Simulation summary

We ran HSE12 on ordered Sr1.5Ca1.5Ag2Zn (#12) and found that its computed band gap is 0.00 eV. We ran r2SCAN meta-GGA on Zr2Pd2Ag2InAl (P-4m2) and found that its colour CIELAB (L*) is 71, its colour CIELAB (a*) is -2, its colour CIELAB (b*) is 5 and its colour CIELAB (C*) is 5. When BiCl2F (#71) is calculated with HSE06 hybrid DFT, the computed band gap is 3.66 eV. We ran r2SCAN meta-GGA on La2PdPtZn (P21/m) and found that its volume is 23.8 Å³/atom. We ran r2SCAN meta-GGA on HgAg3 (#221) and found that its energy of formation is 0.01 eV/atom. We ran r2SCAN+rVV10 with HSE06 band edges on a Ni-for-Cu substitution (NiCu) in emplectite CuBiS2 (growth conditions most conducive to defect formation) and found that its formation energy with Fermi level at valence band top (charge +1) is 0.03 eV, its formation energy with Fermi level at valence band top (charge 0) is 0.66 eV and its formation energy with Fermi level at valence band top (charge -1) is 1.71 eV. We ran r2SCAN meta-GGA on Ba2Au4SnGe3 (P-4m2) and found that its absorption of a small sphere in water (400 to 700 nm) is 21 μm²/μm³ and its absorption of a small sphere in water (700 to 1350 nm) is 6.9 μm²/μm³. We ran r2SCAN+rVV10 shifted to the HSE06 gap on C15H18N2O2 (#1) and found that its refractive index at 589 nm (at 28° from b) is 1.58, its refractive index at 589 nm (at 26° from a) is 1.81 and its refractive index at 589 nm (at 48° from c) is 2.09.